| Crystal | Symmetry | Functional | Harmonic vibrational heat capacity at T = 298 K using a machine-learning force field (MLFF) [J/(mol K)] |
|---|---|---|---|
| HfNb2O7 | C2/c, monoclinic | PET-MAD, harmonic, at constant volume, on a structure that the potential relaxed and DFT didn't | 191 |
| PtTaTe3 | C2/m, monoclinic | PET-MAD, harmonic, at constant volume, on a structure that the potential relaxed and DFT didn't | 121.5 |
| Li16Mn7O48Te8Zr | R3, rhombohedral | a learned potential, harmonic, at constant volume, without any electrons' part, on a structure that the potential relaxed and DFT didn't | 1416 |
| Mg3O5Sr2 | C2/m, monoclinic | PET-MAD, harmonic, at constant volume, on a structure that the potential relaxed and DFT didn't | 199 |
| Na3Li3Fe3P4O16 | I213 | a learned potential, harmonic, at constant volume, without any electrons' part, on a structure that the potential relaxed and DFT didn't | 502 |
| Al4C5Ta2 | R-3m, rhombohedral | a learned potential, harmonic, at constant volume, without any electrons' part, on a structure that the potential relaxed and DFT didn't | 185 |
| CoNiO4Y | P21/m, monoclinic | PET-OMat, harmonic, at constant volume, on a structure that the potential relaxed and DFT didn't | 135.8 |
| H3O6P2Rb | P-1, triclinic | a learned potential, harmonic, at constant volume, on a structure that the potential relaxed and DFT didn't | 163 |
| C3Ta2Zr2 | C2/m, monoclinic | a learned potential, harmonic, at constant volume, on a structure that the potential relaxed and DFT didn't | 130.9 |
| Al4C3Mo | R-3m, rhombohedral | PET-MAD, harmonic, at constant volume, on a structure that the potential relaxed and DFT didn't | 140.8 |
| Al4CO4 | Cmc21 | a learned potential, harmonic, at constant volume, without any electrons' part, on a structure that the potential relaxed and DFT didn't | 140.4 |
| GeMnN5Si2 | P-1, triclinic | PET-OMat, harmonic, at constant volume, on a structure that the potential relaxed and DFT didn't | 140.4 |
| AgBaC | C2/m, monoclinic | PET-MAD, harmonic, at constant volume, on a structure that the potential relaxed and DFT didn't | 59.7 |
| InMgN | P4/nmm, tetragonal | PET-MAD, harmonic, at constant volume, on a structure that the potential relaxed and DFT didn't | 60.3 |
| Hf3N6W | Ibca, orthorhombic | PET-MAD, harmonic, at constant volume, on a structure that the potential relaxed and DFT didn't | 185 |
| AgCdBeInTe4 | I-4 | a learned potential, harmonic, at constant volume, on a structure that the potential relaxed and DFT didn't | 188.0 |
| ZrVGe2 | P4/nmm | PET-OMat, harmonic, at constant volume, on a structure that the potential relaxed and DFT didn't | 92.8 |
| Ba2O8Sn3 | C2/m, monoclinic | a learned potential, harmonic, at constant volume, without any electrons' part, on a structure that the potential relaxed and DFT didn't | 255 |
| Cu4IrO4 | Immm | PET-OMat, harmonic, at constant volume, on a structure that the potential relaxed and DFT didn't | 180.0 |
| As3Ca3Zr4 | Cmcm, orthorhombic | PET-MAD, harmonic, at constant volume, on a structure that the potential relaxed and DFT didn't | 238 |
| FeLi4O7Si2 | Cc, monoclinic | a learned potential, harmonic, at constant volume, on a structure that the potential relaxed and DFT didn't | 232 |
| NiMo2O7 | C2/c | PET-OMat, harmonic, at constant volume, on a structure that the potential relaxed and DFT didn't | 188 |
| BC2Y2 | I4/mmm, tetragonal | a learned potential, harmonic, at constant volume, without any electrons' part, on a structure that the potential relaxed and DFT didn't | 92.0 |
| Ba2Sc2Te5 | Immm, orthorhombic | PET-MAD, harmonic, at constant volume, on a structure that the potential relaxed and DFT didn't | 218.7 |
| AuBaInO4 | Pnna, orthorhombic | PET-MAD, harmonic, at constant volume, on a structure that the potential relaxed and DFT didn't | 142.8 |
| MoNb3TiV7 | R3m, rhombohedral | a learned potential, harmonic, at constant volume, without any electrons' part, on a structure that the potential relaxed and DFT didn't | 276 |
| AsP2Ru3Ti3 | P-62m, hexagonal | a learned potential, harmonic, at constant volume, without any electrons' part, on a structure that the potential relaxed and DFT didn't | 200.7 |
| CdCuGaS3 | C2221, orthorhombic | a learned potential, harmonic, at constant volume, without any electrons' part, on a structure that the potential relaxed and DFT didn't | 135.0 |
| LiRu2Si | Fm-3m | a learned potential, harmonic, at constant volume, without any electrons' part, on a structure that the potential relaxed and DFT didn't | 84.0 |
| MgSc4Si2 | Ibam, orthorhombic | PET-OMat, harmonic, at constant volume, on a structure that the potential relaxed and DFT didn't | 159.6 |
| InMg3Sr | P4/nmm, tetragonal | a learned potential, harmonic, at constant volume, without any electrons' part, on a structure that the potential relaxed and DFT didn't | 119.0 |
| La4O12SnTi2 | R-3, rhombohedral | a learned potential, harmonic, at constant volume, without any electrons' part, on a structure that the potential relaxed and DFT didn't | 372 |